DFT results

Compound; Symmetry; Theory; Remark; Result
ZrTiZn4; F-43m; HSE12s; -; "unit-cell volume 389.6 Å³; number of formula units Z 4"
Y3Co13Al2; Cmmm; r2SCAN; -; "volume of the conventional unit cell 513.7 Å³; number of atoms in the cell 36"
monoclinic GaIn4NSb4; Cm, #8; r2SCAN; -; "unit cell volume 577.9 Å³; number of formula units Z 2"
orthorhombic MnBrCl; Pmn2_1, #31; r2SCAN+U+rVV10; -; "conventional cell volume 145.7 Å³; number of atoms in the cell 6; volume per atom 24.28 Å³"
monoclinic HfHgO3; P2_1/m, #11; HSE06; -; "cell volume (Z = 2) 156.1 Å³; volume per atom 15.61 Å³"
triclinic Ga2Ag2SeS3; P1, #1; PBEsol; -; "conventional cell volume 173.6 Å³; number of atoms in the cell 8"
tetragonal Nb5Si3; I4/mcm, #140; PBE; -; "volume of the conventional unit cell (Z = 4) 519.4 Å³; volume per atom 16.23 Å³"
In5SnSb3Te; P1; r2SCAN+rVV10; -; cell volume V (10 atoms) 352.5 Å³
Ta5Zn; Cmmm; r2SCAN; -; "unit-cell volume 208.4 Å³; number of atoms in the cell 12"
trigonal HgB2Si8N8; P-3m1, #164; PBEsol+D3(BJ); -; "unit cell volume 345.8 Å³; number of formula units Z 1"
cubic NbTa3Na4O12; Im-3m, #229; SevenNet-0 (machine-learned potential); -; unit cell volume (40 atoms) 507.7 Å³
orthorhombic SnCdCu2Se2S2; Fmm2, #42; MACE-MPA-0 (machine-learned potential); -; "volume of the conventional unit cell 750.8 Å³; number of atoms in the cell 32"
CsHoZnTe3; Cmcm; r2SCAN0; -; unit cell volume (24 atoms) 873.8 Å³
cubic GaSc3Br3; Pm-3m, #221; r2SCAN+rVV10; -; "volume of the unit cell (Z = 1) 162.4 Å³; volume per atom 23.20 Å³"
2H-VS2; P63/mmc; rVV10; -; "unit cell volume (Z = 2) 107.6 Å³; volume per atom 17.93 Å³"
monoclinic PbBe2P2O8; P2_1/c, #14; r2SCAN; -; "volume of the unit cell (Z = 4) 615.7 Å³; volume per atom 11.84 Å³"
BaGe2; P-3m1; PBEsol; -; unit cell volume (3 atoms) 80.69 Å³
triclinic BaRh2P4O14; P-1, #2; r2SCAN; -; conventional cell volume (21 atoms) 277.8 Å³
tetragonal RhMo2Ti2; I4/mmm, #139; rMS-RPBEl; -; "conventional cell volume 153.5 Å³; number of atoms in the cell 10"
trigonal Bi4GeTe7; P-3m1, #164; vdW-DF-cx; -; unit cell volume (12 atoms) 390.6 Å³
monoclinic ZrHf2Se6; C2/m, #12; PET-OMAD-S+D3(BJ) (machine-learned potential); -; "unit-cell volume 405.7 Å³; number of atoms in the cell 18"
V7Ir; Im-3m; HSE06; -; cell volume (16 atoms) 208.1 Å³
monoclinic SiGe3N4; Pm, #6; LDA; -; "unit cell volume (8 atoms) 108.2 Å³; volume per atom 13.53 Å³"
monoclinic ZnPb2S2Se; Cm, #8; AM05; doubtful: the cell's symmetry or starting geometry may have kept it from a lower structure; "unit-cell volume 283.3 Å³; number of atoms in the cell 12"
CsRbLi2Te2; P4mm; AM05; -; cell volume (6 atoms) 203.4 Å³
orthorhombic Ag2POF5; Imm2, #44; r2SCAN; -; cell volume (Z = 2) 285.6 Å³
orthorhombic Ga3FeV12; Pmmm, #47; r2SCAN; -; "volume of the conventional unit cell (16 atoms) 211.0 Å³; volume per atom 13.19 Å³"
Ta2O5; Pbam; MACE-MPA-0 (machine-learned potential); doubtful: it relaxed to a cell whose proportions differ from the given one's by over 8%; "unit-cell volume 243.2 Å³; number of atoms in the cell 14"
NbS; P-6m2; r2SCAN; -; "volume of the conventional unit cell 31.26 Å³; number of atoms in the cell 2; volume per atom 15.63 Å³"
orthorhombic Al2Ga2AsP3; Fmm2, #42; PBEsol; -; "unit cell volume (32 atoms) 668.5 Å³; volume per atom 20.89 Å³"
Nb2CoInS2; Pm; SevenNet-0 (machine-learned potential); -; "unit cell volume 99.74 Å³; number of formula units Z 1; volume per atom 16.62 Å³"
Ta3O7F; Cmmm; r2SCAN+D4; -; "conventional cell volume 264.4 Å³; number of atoms in the cell 22"